DFT results

[DFT (LDA)] trigonal GaScN2 [P3m1]: volume of the unit cell = 50.22 Å³, number of formula units Z = 1
[DFT-PBEsol] orthorhombic Mn2Fe4Al3Sn3 [Imm2]: volume of the unit cell (24 atoms) = 386.6 Å³
[MACE-MPA-0 (machine-learned potential)] hexagonal LiPt2Sn [P63/mmc]: volume of the unit cell (8 atoms) = 145.4 Å³
[DFT-PBEsol] orthorhombic CdHgZn2S4 [Fmm2]: volume of the unit cell = 704.1 Å³, number of atoms in the cell = 32
[r2SCAN+U+rVV10] monoclinic Ni(OH)3·H2O [C2]: volume of the unit cell = 272.4 Å³, number of atoms in the cell = 40
[DFT-r2SCAN] orthorhombic CuAu5In2 [Pmm2]: volume of the unit cell = 142.3 Å³, number of atoms in the cell = 8
[MACE-MPA-0 (machine-learned potential)] trigonal BAlN2 [P3m1]: volume of the unit cell = 98.88 Å³, number of formula units Z = 3
[PET-OMat-S+D3(BJ) (machine-learned potential)] orthorhombic InGaAs2 [Cmmm]: volume of the unit cell = 434.4 Å³, number of atoms in the cell = 16, volume per atom = 27.15 Å³
[DFT-r2SCAN] monoclinic KAlGe3O8 [Cm]: volume of the unit cell = 270.9 Å³, number of formula units Z = 2
[r2SCAN+rVV10] triclinic C18H16BrN [P-1]: volume of the unit cell = 670.3 Å³, number of formula units Z = 2
[PET-OMAD-S (machine-learned potential)] Ca4Cu8SiGeAs6 [I-42m]: volume of the unit cell = 676.2 Å³, number of formula units Z = 2
[DFT-PBEsol] cubic NaBa2RuO6 [Fm-3m]: volume of the unit cell = 548.6 Å³, number of formula units Z = 4